Simulation summary

epsilon-tantalum(III) nitride in #189, dilute Ge dopant | r2SCAN | enthalpy of solution of Ge substituting for N 4.97 eV | solution energy of Ge on the N site at saturation 5.25 eV | relaxation volume of Ge on the N site 14.7 Å³